Computed values

r2SCAN + SOC gives holes in SnZnCa [P6₃mc] (remark: The undoped crystal's own electrons and holes change the coefficient by 10 μV/K or more up to 10²⁰ per cm³ at 300 K, up to 10²⁰ at 600 K and up to 10²⁰ at 900 K, and the second set's often at heavier doping and lower temperature too. Those values, of which some even have their sign reversed, hang on the overlap, and on giving electrons and holes the same relaxation time. r2SCAN can close a real gap) a highest power factor over relaxation time (300 K) of 1.7 ×10¹⁰ W/(m K² s), a highest power factor over relaxation time (600 K) of 6.5 ×10¹⁰ W/(m K² s) and a highest power factor over relaxation time (900 K) of 12 ×10¹⁰ W/(m K² s).
r2SCAN+D4 predicts that GeSiAs [R3̄m] has a volume of 22.7 Å³ per atom.
r2SCAN+U predicts that NiKP₃O₉ [R3] has an energy above hull of 0.0 meV/atom and a density of 2.70 g/cm³.
r²SCAN gives Pd4Te [Fdd2] a permittivity at 633 nm (ε1) of -3.2 and a permittivity at 633 nm (ε2) of 21.